Calculated properties

Compound, Symmetry, Functional, Result
TaW intermetallic, "Cmmm, No. 65", MACE-MPA-0 (machine-learned potential), volume of the conventional unit cell (Z = 2) 67.95 Å³
Mn5Na5P4N, "P-1, No. 2", r2SCAN meta-GGA, unit cell volume 544.5 Å³; number of formula units Z 2; volume per atom 18.15 Å³
hafnium palladium silicide (HfPdSi), "Pnma, No. 62", PET-OMat-S+D3(BJ) (machine-learned potential), cell volume 188.8 Å³; number of atoms in the cell 12; volume per atom 15.74 Å³
LiOH (lithium hydroxide), "P4/nmm, No. 129", MACE-MPA-0+D3(BJ) (machine-learned potential), volume of the unit cell 53.22 Å³; number of formula units Z 2; volume per atom 8.870 Å³
Na3PaU2S6, C2/m, r2SCAN meta-GGA, cell volume 554.9 Å³; number of formula units Z 2
BaCdO2, P3121, WC, cell volume V 232.9 Å³; number of formula units Z 3
Mo5S3Se7, "Cm, No. 8", PET-OMAD-S+D3(BJ) (machine-learned potential), unit cell volume (30 atoms) 537.4 Å³
beta-lead dioxide, "P42/mnm, No. 136", r2SCAN meta-GGA, unit cell volume (6 atoms) 85.13 Å³
ZrY2NaKSb2Cl2, "P4/nmm, No. 129", r2SCAN meta-GGA, volume of the unit cell (18 atoms) 498.6 Å³
AlKSbH, "R3m, No. 160", PET-OMat-S (machine-learned potential), unit cell volume (hexagonal axes) 321.0 Å³; number of formula units Z 3
NiAu2In intermetallic, "I4/mmm, No. 139", SevenNet-l3i5 (machine-learned potential), volume of the conventional unit cell 138.3 Å³; number of formula units Z 2
GeC, P42/mnm, GFN1-xTB (tight binding), unit cell volume (Z = 4) 104.9 Å³
HgCd4S3Te2, "R3m, No. 160", PET-OMat-S (machine-learned potential), conventional cell volume (hexagonal axes) 904.9 Å³; number of atoms in the cell 30
TlSe-type GaInTe2, -, r2SCAN+rVV10, unit cell volume 477.0 Å³; number of atoms in the cell 16
Ba2B6O11, Pm, r2SCAN meta-GGA, cell volume 206.2 Å³; number of atoms in the cell 19
RhBaSbO6, "P-31c, No. 163", GGA-PBEsol, conventional cell volume 274.6 Å³; number of formula units Z 2
ZrRu3N4, Cmmm, r2SCAN meta-GGA, volume of the unit cell (16 atoms) 164.6 Å³; volume per atom 10.29 Å³
ZrSiSb, "P4/nmm, No. 129", r2SCAN meta-GGA, unit cell volume 122.3 Å³; number of formula units Z 2
RhIn2 intermetallic, "Cmc21, No. 36", HSE06 hybrid DFT, unit cell volume 263.8 Å³; number of formula units Z 4
ScLaSbTe, "R3m, No. 160", rev-vdW-DF2, conventional cell volume (hexagonal axes) 358.7 Å³; number of atoms in the cell 12
strontium calcium bromide (Sr2CaBr6), "Pnnm, No. 58", r2SCAN+rVV10, volume of the unit cell (18 atoms) 637.4 Å³
Ga3BN4, "P-43m, No. 215", HSE06 hybrid DFT, cell volume V (8 atoms) 78.07 Å³; volume per atom 9.758 Å³
Ba3MnFe2O9, P-3m1, r2SCAN meta-GGA, cell volume (Z = 4) 771.0 Å³; volume per atom 12.85 Å³
La2Fe3O12B2, "R-3, No. 148", r2SCAN meta-GGA, volume of the conventional unit cell (hexagonal axes) 659.5 Å³; number of atoms in the cell 57
zirconium lead boride (Zr2PbB2), "P-6m2, No. 187", r2SCAN meta-GGA, conventional cell volume 77.80 Å³; number of atoms in the cell 5; volume per atom 15.56 Å³
lithium nickel palladium arsenide (Li4NiPdAs4), "C2/m, No. 12", PET-OMAD-S (machine-learned potential), volume of the unit cell 341.8 Å³; number of atoms in the cell 20
CdAg2SiS4, "I-42m, No. 121", PET-MAD-S 1.6 (machine-learned potential), unit-cell volume (16 atoms) 356.7 Å³
La3RhAl3Sn2, P-62m, r2SCAN meta-GGA, conventional cell volume (Z = 1) 223.1 Å³
PtCu5 intermetallic, "P4/mmm, No. 123", r2SCAN meta-GGA, cell volume V 73.01 Å³; number of atoms in the cell 6; volume per atom 12.17 Å³
lanthanum bismuth telluride (La3Bi2Te), "P-3m1, No. 164", r2SCAN+rVV10, unit cell volume (Z = 1) 212.9 Å³
Ta5Co4Mo intermetallic, "P4/mmm, No. 123", PET-OMat-S (machine-learned potential), unit cell volume (10 atoms) 150.4 Å³
In2PSb, R-3m, GGA-PBE, "cell volume (hexagonal axes, 12 atoms) 300.7 Å³"